* LiPbInO4 (Imma): hybrid DFT (HSE06) calculated band gap Eg 2.59 eV
* C12H34B12N4 (P-1): r²SCAN+rVV10 mean atoms-in-molecules (AIM) charge on C 0.42 e, mean atoms-in-molecules (AIM) charge on H -0.17 e, mean atoms-in-molecules (AIM) charge on B 0.50 e, mean atoms-in-molecules (AIM) charge on N -1.34 e
* L21 CrCo2Si: DFT (r2SCAN) Co 3d contribution to N(EF) in states per eV per Co atom 0.26, Cr 3d contribution to N(EF) in states per eV per Cr atom 1.28, Si 3p contribution to N(EF) in states per eV per Si atom 0.13
* AgCu5Pt4 (#47): DFT (r2SCAN) interband ε2 at 3 eV 12, interband ε2 at 5 eV 4.9
* AcLi2NaP2 (#164): MACE-MPA-0 (machine-learned potential) cell volume per atom 20.5 Å^3/atom
* 4H-SiC, gallium–fluorine complex (Ga_Si–F_i): hybrid DFT (HSE06) metastable (0/−) CTL above the VBM 1.90 eV, metastable (0/−) CTL below the CBM 1.24 eV, metastable (−/2−) CTL above the VBM 0.84 eV, metastable (−/2−) CTL below the CBM 2.30 eV
* rhombohedral IrF3(10-11)/orthorhombic AlGaN2(010) [wurtzite (10-10)] junction: r²SCAN+rVV10 shortest interatomic distance across the interface 1.88 Å
* K4B10O15(OH)4 (C2/c): DFT (r2SCAN) Pugh ratio (K/G) 1.76, longitudinal elastic wave velocity (vl) 5.24 km s⁻¹, shear wave velocity 2.98 km s⁻¹, average acoustic velocity 3.31 km s⁻¹, T_Debye 443 K, theoretical minimum κL 1.3 W/m-K
* Rb2BaSn2Te4 (C2/m): r²SCAN+rVV10 tin 5p occupation number per atom 2.2, tellurium 5s occupation number per atom 1.8, barycentre of the filled part of the Te 5s band referenced to the valence band edge Ev -10.59 eV, tellurium 5p occupation number per atom 4.8, barycentre of the filled part of the Te 5p band referenced to the valence band edge Ev -1.92 eV
* BaSnTe2 (P21/c): r²SCAN+rVV10 Vzz(Ba) 6.54 ×10²¹ V/m², (Vxx − Vyy)/Vzz at the Ba site 0.03, Ba quadrupolar coupling constant CQ (absolute value) 37.3 MHz, highest ν_NQR(Ba) 18.7 MHz, Vzz(Sn) -12.1 ×10²¹ V/m², (Vxx − Vyy)/Vzz at the Sn site 0.61
* ordered BaIn0.5Al0.5 (#44): DFT (r2SCAN) intensity reflection coefficient at 450 nm 45 %, intensity reflection coefficient at 550 nm 48 %, intensity reflection coefficient at 633 nm 48 %, intensity reflection coefficient at 650 nm 48 %
* Ni4Hf2ScSi4 (#71): DFT (r2SCAN) interband ε2 at 3 eV 14, interband ε2 at 5 eV 10
* Al15HfTb4 (#166): DFT (r2SCAN) real relative permittivity (n² − k²) at 633 nm 1.1, optical dielectric constant (imaginary part, 633 nm) 26
* AgPt4La (#187): SG4 lowest zone-center optical phonon frequency (negative if imaginary) 12.37 cm^-1
* Ta4Ag2O11 (#167), chlorine-for-oxygen substitution (ClO), crystallographic site 36f, atomic coordinates (0.03, 0.28, 0.53): r²SCAN with HSE06 band edges (remark: further charges may be stable) unpaired-electron count n_unp at a net charge of +1 0.00, unpaired-electron count n_unp at a net charge of 0 1
* VOF3 (#8): hybrid DFT (HSE06) calculated direct band gap 4.88 eV, calculated band gap with SOC 4.84 eV